DFT results

Ni₂SnSb(112̄0) surface (P6̄m2, #187) (d_slab = 9.8 Å) was studied in OFR2, where its vacuum work function equals 4.6 eV.

Within r2SCAN, Ba5In2Ge (I4/mcm) is found to have a site-resolved magnetic moment (In) of 0.05 μ_B.

LaYRh₂In₄ (Amm2, #38) was studied in r2SCAN, where its Bader partial charge averaged over La sites equals 1.38 e, its Bader partial charge averaged over Y sites equals 1.66 e, its Bader partial charge averaged over Rh sites equals -1.29 e and its Bader partial charge averaged over In sites equals -0.11 e.

Sm₃CoAlS₇ (P6₃, #173) was studied in r2SCAN, where its volume equals 21 Å³ per atom.

Within r2SCAN, ErPdP (Pnma) is found to have an interband ε2 at 3 eV of 16 and an interband ε2 at 5 eV of 8.3.

A substitutionally disordered alloy of CaMo₀.₅Se₀.₅O₄ (I4₁/a, #88) was studied in r2SCAN, where its mean nearest-neighbour Mo–O distance equals 1.77 Å and its mean nearest-neighbour Se–O distance equals 1.65 Å.

Within r2SCAN+rVV10 with HSE06 band edges, tetragonal SmSF(001)/cubic Ge(100) (remark: 4f levels left out) is found to have an Ev(SmSF) - Ev(Ge) of -2.62 eV and an Ec(SmSF) - Ec(Ge) of -1.26 eV.

Within r2SCAN, Ce₃Cu₃Sb₄ (I4̄3d, #220) is found to have a formation energy relative to the convex hull of 0.0 meV per atom, an atomization energy per atom of 4.26 eV/atom and a density ρ of 7.73 g/cm^3.

Within r2SCAN, LaFe2Ga8 (Pbam) is found to have an elastic constant C44 of 63.3 GPa, an elastic constant C55 of 62.5 GPa and an elastic constant C66 of 58.9 GPa.

Within PBEsol, CoB (cobalt monoboride) (Cmcm, #63) ([010]–[100] shear strain: +3.38%) is found to have a lowest optical-branch frequency at the BZ center (negative for an imaginary mode) of 202.8 1/cm.

Ca₂ZnAl₆ (C2/m, #12) was studied in optPBE-vdW, where its electronic DOS in a window of about ±0.2 eV centered on the Fermi energy equals 0.379 states/eV per atom.

Within r2SCAN, Fe₂BP₃O₁₂ (P6₃/m, #176) is found to have an E_form of -2.2 eV/atom.